Simulation summary

Pd$_2$Ir$_2$S$_5$ in Pbcn
functional: r²SCAN+rVV10
volume of the conventional unit cell (36 atoms): 614.2 Å³
volume per atom: 17.06 Å³

Lu$_2$C$_3$N$_6$ in R32
functional: AM05
volume of the conventional unit cell (hexagonal axes, 33 atoms): 502.3 Å³

Ba$_2$SrSnH$_8$ in P4mm
functional: PBE+D3(BJ)
volume of the conventional unit cell (12 atoms): 183.1 Å³
volume per atom: 15.26 Å³

TaSeS in P3m1
functional: r2SCAN
volume of the conventional unit cell: 65.37 Å³
number of atoms in the cell: 3

Zr4C2NO in Cmmm
functional: r2SCAN
volume of the conventional unit cell: 201.0 Å³
number of atoms in the cell: 16

Ti2WAl3 in P2/m
functional: MACE-MPA-0 (machine-learned potential)
volume of the conventional unit cell: 94.24 Å³
number of formula units Z: 1
volume per atom: 15.71 Å³

CsAcSeTe in R3m
functional: r²SCAN+D3(BJ)-ATM+SOC
volume of the conventional unit cell (hexagonal axes, Z = 3): 503.2 Å³
volume per atom: 41.94 Å³

Tl$_3$ClBr$_2$ in P$\bar{3}$m1
functional: PBEsol
volume of the conventional unit cell: 204.3 Å³
number of formula units Z: 1
volume per atom: 34.04 Å³